r2SCAN+rVV10 gives RbPaCl14 (P1) a DOS-weighted average of E − E_VBM over occupied Cl 3p states of -1.85 eV.
r2SCAN+rVV10 predicts that Cs3ThI7 (Cm, no. 8) has a DOS-weighted average of E − E_VBM over occupied I 5p states of -1.56 eV.
r2SCAN+rVV10 predicts that Ba2MgUSe5 (Cmc21, no. 36) has a DOS-weighted average of E − E_VBM over occupied Se 4p states of -2.42 eV.
r2SCAN+rVV10 gives K2LiLuSb2 (Ibam, no. 72) a DOS-weighted average of E − E_VBM over occupied Sb 5s states of -8.22 eV, a 5p orbital population per Sb atom (occupied states) of 4.4 and a DOS-weighted average of E − E_VBM over occupied Sb 5p states of -1.27 eV.
r2SCAN+rVV10 predicts that CsLiSbCl6 (P312, no. 149) has a DOS-weighted average of E − E_VBM over occupied Cl 3p states of -2.73 eV.
r2SCAN+rVV10 gives KTl2BiCl6 (R3, no. 146) a DOS-weighted average of E − E_VBM over occupied Bi 6s states of -8.70 eV, a 6p orbital population per Bi atom (occupied states) of 1.8, a 3p orbital population per Cl atom (occupied states) of 5.5 and a DOS-weighted average of E − E_VBM over occupied Cl 3p states of -1.56 eV.
r2SCAN+U+rVV10 gives GeV2I6 (C2/m) a DOS-weighted average of E − E_VBM over occupied I 5p states of -2.80 eV.
r2SCAN+rVV10 gives KPbMgCl6 (P-31c, no. 163) a DOS-weighted average of E − E_VBM over occupied Cl 3p states of -2.23 eV.
r2SCAN+rVV10 predicts that Na4Ca2GeAs4 (Cc, no. 9) has a DOS-weighted average of E − E_VBM over occupied As 4p states of -1.65 eV.
r2SCAN+U+rVV10 gives Fr4FeSbCl12 (P4/mmm) a DOS-weighted average of E − E_VBM over occupied Cl 3p states of -1.94 eV.
r2SCAN+rVV10 gives CsLuMnS3 (Cmcm, no. 63) a DOS-weighted average of E − E_VBM over occupied Mn 3d states of -2.38 eV, a 3p orbital population per S atom (occupied states) of 4.9 and a DOS-weighted average of E − E_VBM over occupied S 3p states of -2.39 eV.
r2SCAN+rVV10 gives Ba6Sn7S20 (C2/c, no. 15) a DOS-weighted average of E − E_VBM over occupied S 3p states of -1.73 eV.